Within PBEsol, triclinic Zr3Gd4O12 in No. 2 is found to have a strongest IR peak position of 314 cm-1, a band strength A of the most intense IR absorption of 3172 km/mol, a total infrared intensity of 20437 km/mol and a maximum polar-mode LO frequency ω_LO of 687 cm-1.
orthorhombic MgSrBaAs2 in No. 36 was studied in r2SCAN+rVV10 and r2SCAN, where its strongest IR peak position equals 149 cm-1, its band strength A of the most intense IR absorption equals 251 km/mol, its total infrared intensity equals 1413 km/mol and its maximum polar-mode LO frequency ω_LO equals 294 cm-1.
rhombohedral CrAuSe2 in No. 166 was studied in r2SCAN and PBEsol+U, where its strongest IR peak position equals 279 cm-1, its band strength A of the most intense IR absorption equals 276 km/mol, its total infrared intensity equals 307 km/mol and its maximum polar-mode LO frequency ω_LO equals 311 cm-1.
triclinic MoP4O12 in No. 2 was studied in r2SCAN+U and HSE06, where its strongest IR peak position equals 951 cm-1, its band strength A of the most intense IR absorption equals 4605 km/mol, its total infrared intensity equals 18352 km/mol and its maximum polar-mode LO frequency ω_LO equals 1376 cm-1.
Within r²SCAN, Sc3InS6 in R3 is found to have a strongest IR peak position of 265 cm-1, a band strength A of the most intense IR absorption of 2766 km/mol, a total infrared intensity of 8478 km/mol and a maximum polar-mode LO frequency ω_LO of 392 cm-1.
Within r2SCAN+rVV10 and HSE06, tetragonal Ga4MnZnSe8 in No. 81 is found to have a strongest IR peak position of 238 cm-1, a band strength A of the most intense IR absorption of 612 km/mol, a total infrared intensity of 2645 km/mol and a maximum polar-mode LO frequency ω_LO of 277 cm-1.
Within r2SCAN+rVV10 and r2SCAN, monoclinic TeSe4 in No. 9 is found to have a strongest IR peak position of 123 cm-1, a band strength A of the most intense IR absorption of 366 km/mol, a total infrared intensity of 817 km/mol and a maximum polar-mode LO frequency ω_LO of 281 cm-1.
monoclinic SiSb in No. 12 was studied in r2SCAN+rVV10 and r2SCAN, where its strongest IR peak position equals 230 cm-1, its band strength A of the most intense IR absorption equals 14.6 km/mol, its total infrared intensity equals 49.1 km/mol and its maximum polar-mode LO frequency ω_LO equals 476 cm-1.
Within r²SCAN, tetragonal AlGaZnSe4 in No. 82 is found to have a strongest IR peak position of 363 cm-1, a band strength A of the most intense IR absorption of 499 km/mol, a total infrared intensity of 1733 km/mol and a maximum polar-mode LO frequency ω_LO of 382 cm-1.
orthorhombic AgAsF7 in No. 74 was studied in r2SCAN and HSE06, where its strongest IR peak position equals 529 cm-1, its band strength A of the most intense IR absorption equals 599 km/mol, its total infrared intensity equals 2281 km/mol and its maximum polar-mode LO frequency ω_LO equals 774 cm-1.
Ba2Fe2OS2F2 in I4/mmm was studied in r2SCAN and HSE06, where its strongest IR peak position equals 402 cm-1, its band strength A of the most intense IR absorption equals 1226 km/mol, its total infrared intensity equals 4205 km/mol and its maximum polar-mode LO frequency ω_LO equals 475 cm-1.
orthorhombic Ba2SiS4 (barium thiosilicate) in No. 62 was studied in r2SCAN+rVV10 and r2SCAN, where its strongest IR peak position equals 542 cm-1, its band strength A of the most intense IR absorption equals 630 km/mol, its total infrared intensity equals 2821 km/mol and its maximum polar-mode LO frequency ω_LO equals 577 cm-1.
Within r2SCAN+rVV10 and r2SCAN, rhombohedral Sb2TeSe2 in No. 160 is found to have a strongest IR peak position of 68 cm-1, a band strength A of the most intense IR absorption of 3542 km/mol, a total infrared intensity of 4002 km/mol and a maximum polar-mode LO frequency ω_LO of 195 cm-1.
Within r2SCAN+U and HSE06, monoclinic MoIn3O7 in No. 4 is found to have a strongest IR peak position of 668 cm-1, a band strength A of the most intense IR absorption of 1111 km/mol, a total infrared intensity of 11800 km/mol and a maximum polar-mode LO frequency ω_LO of 907 cm-1.
Within r2SCAN+U and HSE06, rhombohedral Mn2ZnGeO6 in No. 146 is found to have a strongest IR peak position of 496 cm-1, a band strength A of the most intense IR absorption of 3827 km/mol, a total infrared intensity of 7583 km/mol and a maximum polar-mode LO frequency ω_LO of 676 cm-1.
Within r2SCAN and HSE06, hexagonal Sr5O13P3 in No. 176 is found to have a strongest IR peak position of 1012 cm-1, a band strength A of the most intense IR absorption of 4381 km/mol, a total infrared intensity of 11734 km/mol and a maximum polar-mode LO frequency ω_LO of 1104 cm-1.